Crystal & Symmetry & Functional & Result \\
\hline
Pd & - & DFT (PBEsol) & cell volume V (4 atoms) 58.09 Å³; volume per atom 14.52 Å³ \\
CaAu4In2Al & R-3m & r2SCAN meta-GGA & cell volume V (hexagonal axes, 24 atoms) 499.4 Å³ \\
TaSn2Pt2Te10 & C2/m & r²SCAN+D3(BJ) & cell volume V 845.5 Å³; number of formula units Z 2; volume per atom 28.18 Å³ \\
Ta3Mo2 intermetallic & I4/mmm, no. 139 & DFT (PBEsol) & cell volume V (10 atoms) 165.6 Å³ \\
hafnium zirconium sulfide HfZr4S10 & I4/m, no. 87 & DFT (PBEsol) & cell volume V 590.0 Å³; number of formula units Z 2; volume per atom 19.67 Å³ \\
barium calcium bismuth phosphide Ba2CaBiP & P-6m2, no. 187 & r2SCAN meta-GGA & cell volume V 190.0 Å³; number of formula units Z 1; volume per atom 38.01 Å³ \\
Na3MnNp2Te6 & C2/m & r²SCAN+rVV10 & cell volume V (24 atoms) 738.2 Å³ \\
C15 ThOs2 & - & r2SCAN meta-GGA & cell volume V 455.5 Å³; number of formula units Z 8; volume per atom 18.98 Å³ \\